## VPd2Cu (P4/mmm)
PET-OMAD-S (machine-learned potential) results
bulk modulus: 189 GPa

## RhPt3B2 (C2/m, monoclinic)
r2SCAN meta-GGA results
reflectance (450 nm): 45 %
reflectance (550 nm): 48 %
reflectance (633 nm): 51 %
reflectance (650 nm): 52 %

## cubic ScF3
BLYP results
formation energy: -4.12 eV/atom
measured: formation enthalpy = -4.296 eV/atom (298 K)

## Ba5Ru2O10 (P63/mmc, hexagonal)
r2SCAN + spin-orbit coupling results
magnetic anisotropy constant: -0.21 MJ/m³

## TbDyAg2Te4 (Cmm2)
r2SCAN+rVV10 results
remark: 4f levels left out
energy above hull: 0.0 meV/atom
density: 7.46 g/cm³
formation energy with spin-orbit coupling: -1.067 eV/atom

## Pd5Au2Bi (I4/mmm)
r2SCAN meta-GGA results
unscreened plasma energy of free electrons: 4.20 eV
least unscreened plasma energy over polarisations: 4.05 eV
plasmonic quality −ε1/ε2 at 633 nm: 0.38
sunlight absorbed by an opaque piece: 35 %
daylight through a 10 nm film: 22 %
width of hyperbolic range: 0.00 eV

## BaF2(110) grown on ZrS3(001)
r2SCAN+rVV10 with HSE06 band edges results
valence offset (film less substrate): -1.67 eV
conduction offset (film less substrate): 5.20 eV

## ScRuAuZn (Pmmm)
r2SCAN meta-GGA results
reflectance (450 nm): 51 %
reflectance (550 nm): 55 %
reflectance (633 nm): 60 %
reflectance (650 nm): 61 %

## La4RhSe2S (P2/m)
r2SCAN+rVV10 results
field gradient Vzz (Rh): -13.6 ×10²¹ V/m²
field gradient's asymmetry (Rh): 0.17
field gradient Vzz (S): 0.83 ×10²¹ V/m²
field gradient's asymmetry (S): 0.29
quadrupole coupling size (S): 1.39 MHz
highest NQR line (S): 0.704 MHz

## Sr2Nb2O7 (C2/m, monoclinic)
DFT (PBEsol) results
remark: doubtful
electron effective mass: 1.96 m_e

## ordered Ba0.5Ca0.5Te (R-3m, rhombohedral)
HSE06 + spin-orbit coupling results
undoped conductivity over relaxation time (900 K): 5.8e-05 ×10¹⁸ per Ω m s

## Ba4Pt3Ga (Pmm2)
r2SCAN meta-GGA results
absorption of a small sphere in water (400 to 700 nm): 17 μm²/μm³
absorption of a small sphere in water (700 to 1350 nm): 7.4 μm²/μm³

## Pbca HfO2(011) on P21/c Mg3P2O8(011)
r2SCAN+rVV10 results
work of separation: 1.63 J/m²
shortest distance across: 1.90 Å
interface dipole: -1.06 eV

## K-dawsonite (KAl(CO3)(OH)2)
r2SCAN meta-GGA results
highest polar longitudinal frequency: 3606 cm-1

## CdCN2(01-12) covered by FeRh(110)
r2SCAN+rVV10 results
shortest distance across: 2.04 Å
interface dipole: 1.25 eV

## CaAu4Ga2Al (R-3m, rhombohedral)
r2SCAN meta-GGA results
mean Bader basin volume (Ca): 14.0 Å³
mean Bader basin volume (Au): 25.0 Å³
mean Bader basin volume (Ga): 16.7 Å³
mean Bader basin volume (Al): 6.2 Å³

## LiBa2GaS4 (P21/m, monoclinic), electrons
HSE06 + spin-orbit coupling results
highest power factor over relaxation time (300 K): 3.1 ×10¹⁰ W/(m K² s)
highest power factor over relaxation time (600 K): 8.7 ×10¹⁰ W/(m K² s)
highest power factor over relaxation time (900 K): 16 ×10¹⁰ W/(m K² s)

## TiW5Cr6 (Immm, orthorhombic)
r2SCAN meta-GGA results
bulk modulus: 263 GPa

## SrZn2As2 (P-3m1, trigonal)
r2SCAN meta-GGA results
vibrational free energy (50 K): 25 meV/atom
vibrational free energy (100 K): 20 meV/atom
vibrational free energy (200 K): -2 meV/atom
vibrational free energy (298 K): -36 meV/atom
vibrational free energy (600 K): -183 meV/atom
vibrational free energy (1000 K): -437 meV/atom

## CsHoS2 (R-3m), holes
HSE06 hybrid DFT results
Seebeck coefficient at 600 K (doping 1e+18 per cm³): 674 μV/K
Seebeck coefficient at 600 K (doping 1e+19 per cm³): 477 μV/K
Seebeck coefficient at 600 K (doping 1e+20 per cm³): 284 μV/K
Seebeck coefficient at 600 K (doping 1e+21 per cm³): 130 μV/K

## NaBiHf2O6 (R3, rhombohedral), under uniaxial strain of +3% in the [11-20] direction
r2SCAN meta-GGA results
calculated band gap: 3.72 eV

## ordered Ge0.9Si0.1 (I-4, tetragonal)
DFT-LDA results
elastic constant C33: 131.9 GPa
elastic constant C44: 68.28 GPa
Poisson's ratio (Hill average): 0.201
Vickers hardness (empirical estimate): 8.514 GPa
longitudinal speed of sound in a polycrystal: 5.357 km/s
transverse speed of sound in a polycrystal: 3.279 km/s

## ordered AgIn0.5Ga0.5S2 (I-4, tetragonal)
optB88-vdW results
calculated smallest direct gap: 0.666 eV

## USb2O6 (C2/m), at 300 K
r2SCAN+rVV10 results
median free path (heat carriers): 22 nm
median speed (heat carriers): 2.2 km/s
median lifetime (heat carriers): 9.2 ps